DFT results

Calculations on fluorite-type SrCl2 (space group Fm-3m) (-3% uniaxial strain along [111]) with PBE+D3 yield an energy relative to the unstrained cell of 2.379 meV/atom and a uniaxial stress, positive in tension of -0.859 GPa.

With MACE-MPA-0 (machine-learned potential), we obtain for rhombohedral TiSiC2 (space group No. 160) (+0.75% biaxial strain in the (0001) plane) an energy relative to the unstrained cell of 1.533 meV/atom and a mean in-plane stress, positive in tension of 2.745 GPa.

With MACE-MPA-0 (machine-learned potential), we obtain for monoclinic SiSn (space group No. 15) (+0.5% biaxial strain in the (001) plane) an energy relative to the unstrained cell of 0.310 meV/atom and a mean in-plane stress, positive in tension of 0.364 GPa.

With WC, we obtain for trigonal GaSrGeH (space group No. 156) (+1.5% biaxial strain in the (0001) plane) an energy relative to the unstrained cell of 3.621 meV/atom and a mean in-plane stress, positive in tension of 2.205 GPa.

Calculations on a 2D sheet of BiSb3Se4Te2 (-0.8% biaxial strain in its plane) with DFT (PBE) yield an energy relative to the unstrained cell of 0.965 meV/atom and a mean in-plane stress, positive in tension of -0.619 N/m.

Calculations on T2-Al2MgC2 (-1% uniaxial strain along [11-20]) with PET-OMat-S (machine-learned potential) yield an energy relative to the unstrained cell of 0.753 meV/atom and a uniaxial stress, positive in tension of -2.232 GPa.

With DFT (PBE), we obtain for zinc-blende GaSb (space group F-43m) (+1.5% biaxial strain in the (110) plane) an energy relative to the unstrained cell of 4.084 meV/atom and a mean in-plane stress, positive in tension of 1.426 GPa.

Calculations on 3R-WS2 (-4.5% biaxial strain in the (0001) plane) with DFT-LDA yield an energy relative to the unstrained cell of 74.17 meV/atom and a mean in-plane stress, positive in tension of -16.75 GPa.

Calculations on orthorhombic SiC (space group No. 44) (-1.5% biaxial strain in the (001) plane) with DFT (PBEsol) yield an energy relative to the unstrained cell of 6.340 meV/atom and a mean in-plane stress, positive in tension of -6.153 GPa.

Calculations on rhombohedral GaBAs2 (space group No. 160) (-1.5% biaxial strain in the (0001) plane) with MACE-MPA-0+D3(BJ) (machine-learned potential) yield an energy relative to the unstrained cell of 3.469 meV/atom and a mean in-plane stress, positive in tension of -2.027 GPa.

Calculations on orthorhombic TiHfSrBaO6 (space group No. 47) (-2% uniaxial strain along [001]) with AM05+U yield an energy relative to the unstrained cell of 4.724 meV/atom and a uniaxial stress, positive in tension of -5.526 GPa.

Calculations on zinc-blende CdTe (space group F-43m) (+2.4% biaxial strain in the (001) plane) with PET-OMAD-S (machine-learned potential) yield an energy relative to the unstrained cell of 4.659 meV/atom and a mean in-plane stress, positive in tension of 0.898 GPa.

Calculations on 6H-ZnS (-1.5% uniaxial strain along [0001]) with Stillinger-Weber (force field) yield an energy relative to the unstrained cell of 0.912 meV/atom and a uniaxial stress, positive in tension of -1.027 GPa.

Calculations on L12 InAg3 (-1.5% biaxial strain in the (001) plane) with r2SCAN meta-GGA (remark: doubtful: the k-mesh, or the interpolation on it, may be too coarse) yield an energy relative to the unstrained cell of -1.144 meV/atom and a mean in-plane stress, positive in tension of -0.258 GPa.

Calculations on monoclinic PdCoSi2 (space group No. 4) (+2% biaxial strain in the (001) plane) with SevenNet-0 (machine-learned potential) yield an energy relative to the unstrained cell of 5.319 meV/atom and a mean in-plane stress, positive in tension of 3.395 GPa.

With r2SCAN meta-GGA, we obtain for cubic Al (space group No. 225) (-1.5% biaxial strain in the (001) plane) (remark: doubtful: the k-mesh, or the interpolation on it, may be too coarse) an energy relative to the unstrained cell of 4.831 meV/atom and a mean in-plane stress, positive in tension of -3.047 GPa.

Calculations on trigonal MoWN2 (space group No. 164) (+2.4% biaxial strain in the (0001) plane) with PET-OMat-S (machine-learned potential) yield an energy relative to the unstrained cell of 22.57 meV/atom and a mean in-plane stress, positive in tension of 14.00 GPa.

Calculations on rhombohedral InScN2 (space group No. 160) (+1.6% biaxial strain in the (0001) plane, other dimensions held) with DFT (PBEsol) yield an energy relative to the unstrained cell of 7.712 meV/atom and a mean in-plane stress, positive in tension of 5.129 GPa.

With DFT (PBEsol), we obtain for rhombohedral AlGa2In2As5 (space group No. 160) (-0.5% uniaxial strain along [11-20]) an energy relative to the unstrained cell of 0.177 meV/atom and a uniaxial stress, positive in tension of -0.432 GPa.

Calculations on cubic AlSb (space group No. 216) (-1.5% uniaxial strain along [110]) with revPBE+D3 yield an energy relative to the unstrained cell of 1.722 meV/atom and a uniaxial stress, positive in tension of -1.249 GPa.

Calculations on wurtzite GaN (-3% uniaxial strain along [0001]) with GFN1-xTB (tight binding) yield an energy relative to the unstrained cell of 6.824 meV/atom and a uniaxial stress, positive in tension of -5.620 GPa.

Calculations on gamma-TeO2 (+2.4% uniaxial strain along [100], other dimensions held) with PET-OMAD-S+D3(BJ) (machine-learned potential) (remark: doubtful: it relaxed to a cell whose proportions differ from the given one's by over 8%) yield an energy relative to the unstrained cell of 5.456 meV/atom and a uniaxial stress, positive in tension of 4.565 GPa.

Calculations on wurtzite ZnO (space group P63mc) (+0.75% uniaxial strain along [0001]) with Tersoff (force field) yield an energy relative to the unstrained cell of 0.307 meV/atom and a uniaxial stress, positive in tension of 1.140 GPa.

With PET-OMat-S+D3(BJ) (machine-learned potential), we obtain for CdCl2-type CdBr2 (space group R-3m) (+1.5% uniaxial strain along [11-20]) an energy relative to the unstrained cell of 0.750 meV/atom and a uniaxial stress, positive in tension of 0.533 GPa.